Computed values

Compound, Space group, Case, Method, Cell volume per atom [Å³ per atom]
ZnWN2, P63/mmc, -2.25% biaxial strain in the (10-10) plane, SevenNet-l3i5 (machine-learned potential), 10